DFT results

r²SCAN+rVV10, against HSE06's band edges run on Ag2HgGeSe2S2 (space group C2), interstitial H finished: E_f(H_i⁺, EF = E_VBM) = 0.34 eV